Calculated properties

crystal, symmetry, case, method, remark, result
Ag3HfSc3Te8, R-3m, -, r²SCAN+rVV10, -, hole effective mass m_h* in the (001) plane 0.18 m_e; hole effective mass along [001] 0.98 m_e
Tl3Al7S12, P21, -, DFT-r2SCAN, -, C46 0.1 GPa
CuLa8Rh5, I-4, -, DFT-r2SCAN, -, atomic volume 26 Å³/atom
MgAl2TeSe3, P1, at 600 K, r²SCAN+rVV10, -, cutoff frequency for 50% of the phonon heat transport in 100 nm grains 47 cm^-1; cutoff frequency for 90% of the phonon heat transport in 100 nm grains 105 cm^-1
O8Sr2Ti3, Cmmm, -, r²SCAN+U, -, calculated band gap E_g 2.1 eV
H6IKN2, C2/c, -, r²SCAN+rVV10, -, "m*_DOS,h 6.4 m_e; valence band effective density of states N_v at 300 K 4.1e+20 per cm³; splitting of the top two valence bands 0.03 eV"
Fe2Sc7Se2, Imm2, -, DFT-r2SCAN, -, net spin moment 0.0 μB per atom
LuNi4Ga2Al, R-3m, -, HISS+SOC, -, calculated band gap E_g 0.0 eV
SnSeTe, P-3m1, -3% biaxial strain in the (0001) plane, DFT (LDA), doubtful: it relaxed to a cell whose proportions differ from the given one's by over 8%, lowest zone-center optical phonon frequency (negative if imaginary) 23.94 cm^-1
BaZrSi2O7, P21/c, at 300 K, DFT-r2SCAN, -, cutoff frequency for 50% of the phonon heat transport in 100 nm grains 59 cm^-1; cutoff frequency for 90% of the phonon heat transport in 100 nm grains 224 cm^-1
Cs2SrFeBr6, C2/m, -, r²SCAN+U+rVV10, -, separation of the two highest valence bands in the VBM spin channel 0.00 eV
Ti4NbNi4P4, I4/m, -, DFT-r2SCAN, -, orbital-resolved DOS at E_F for Ti 3d (eV⁻¹ per Ti atom) 1.16; orbital-resolved DOS at E_F for Nb 4d (eV⁻¹ per Nb atom) 0.51; orbital-resolved DOS at E_F for Ni 3d (eV⁻¹ per Ni atom) 0.80; orbital-resolved DOS at E_F for P 3p (eV⁻¹ per P atom) 0.17
C28H28P6, P-1, -, r²SCAN+rVV10, -, nearest-neighbour C–H distance 1.08 angstrom; d_NN(C–C) 1.39 angstrom; nearest-neighbour C–P distance 1.83 angstrom; d_NN(P–P) 2.21 angstrom
Ge2SSe2Sn, Cmc21, -, r²SCAN+rVV10, -, V_zz(Sn) 11.4 ×10²¹ V/m²; EFG asymmetry (Sn) 0.51; V_zz(Ge) 4.47 ×10²¹ V/m²; EFG asymmetry (Ge) 0.74; size of the Ge NMR quadrupolar coupling C_Q 21.2 MHz; highest NQR transition frequency for Ge 3.37 MHz
SrScAuSe3, P21/m, -, PET-OMAD-S (machine-learned potential), -, incompressibility 49 GPa
ordered Sn0.125Ge0.75Si0.125, R3m, -, PET-OMAD-S (machine-learned potential), -, lowest zone-center optical phonon frequency (negative if imaginary) 42.96 cm^-1